formula, symmetry, system, experiment, theory, remark, result
sulvanite (VCu3S4), -, Cu-on-vanadium antisite (Cu_V), -, r2SCAN with HSE06 band edges, -, unpaired electrons (charge +1) 1; unpaired electrons (charge 0) 2; unpaired electrons (charge -1) 3; unpaired electrons (charge -2) 2
CoIn2IO8, Cmmm, -, -, DFT (r2SCAN), -, distance to the next valence band of its spin 0.38 eV
O66.67Ge33.33 glass, -, substitutional Si impurity at the Ge site (Si_Ge), -, hybrid DFT (HSE06), this method missed its lab check; a learned potential made the glass; only 2 of 6 sites gave a value, standard deviation over sites of the vertical level above valence band (charge +1 to 0) 0.23 eV
RuNi3Ca2As4, "P-4m2, tetragonal", -, -, DFT (r2SCAN), -, quadrupole coupling size (Ru) 43.7 MHz; highest NQR line (Ru) 13.1 MHz
Sn2V3TiGe2, "P3m1, trigonal", -, -, DFT (r2SCAN), doubtful, theoretical band gap 0.00 eV
AuPdPtHf, "I-4m2, tetragonal", in the unit cell of HfPtPdCu, -, PET-OMAD-S (machine-learned potential), -, lowest optical phonon at the zone centre (negative if imaginary) 130.3 cm⁻¹
HBO2, P21/c, -, "density = 2.045 g/cm³ (monoclinic, single crystal)", r2SCAN+rVV10, -, shear modulus 25.8 GPa; Young's modulus 61.1 GPa; Poisson ratio 0.19; density 2.17 g/cm³; hydrostatic bulk modulus 23.3 GPa; universal anisotropy index 6.3
AlN, -, vacancy–Si complex (V_N–Si_Al), -, hybrid DFT (HSE06), -, binding energy (positive if they attract) (Si_Al(+1) + v_N(+1) → Si_Al–v_N(+2)) -0.92 eV; binding energy (positive if they attract) (Si_Al(+1) + v_N(0) → Si_Al–v_N(+1)) 0.17 eV; binding energy (positive if they attract) (Si_Al(+1) + v_N(-1) → Si_Al–v_N(0)) 1.24 eV; binding energy (positive if they attract) (Si_Al(+1) + v_N(-2) → Si_Al–v_N(-1)) 1.86 eV; binding energy (positive if they attract) (Si_Al(-1) + v_N(-2) → Si_Al–v_N(-3)) 2.58 eV
ScCl3·6H2O, "P21/c, monoclinic", -, -, r2SCAN+rVV10 shifted to the HSE06 gap, -, onset of direct absorption at 1 per μm 6.22 eV; theoretical onset above band gap 0.01 eV; onset of direct absorption at 10 per μm 6.25 eV; direct absorption at 589 nm 0.00 per μm; efficiency of an ideal solar cell 0.5 μm thick by direct absorption 0.0 %
WYC2, "Pnma, orthorhombic", -, -, DFT (r2SCAN), -, volume 13.0 Å³ per atom
ordered InP0.2As0.8, "I-4m2, tetragonal", -, -, GFN1-xTB (tight binding), without LO-TO splitting, highest zone-center phonon frequency 335 cm⁻¹
Ni2MoB4, "Immm, orthorhombic", -, -, DFT (r2SCAN), -, plasma frequency 3.74 eV; rms Fermi velocity 3.27 ×10⁵ m/s; resistivity times mean free path 13.6 ×10⁻¹⁶ Ω m²; lowest plasma frequency 3.29 eV; highest plasma frequency 4.19 eV; resistivity times mean free path along best axis 10.3 ×10⁻¹⁶ Ω m²